DFT results

Compound	Symmetry	Theory	Colour parameter L*	CIE 1976 a* coordinate	CIE 1976 b* coordinate	C*$_{ab}$
La$_3$Al$_2$Ge$_4$	C2/m, No. 12	r2SCAN meta-GGA	76	5	9	10